First-principles data

Q: What does r2SCAN give for Ca2Cu3PdGe2P2 [C2]?
A: The d$_{min}$(Cu–first shell) is 2.368 Å and the longest center-to-vertex distance in the Cu coordination polyhedron is 2.467 Å.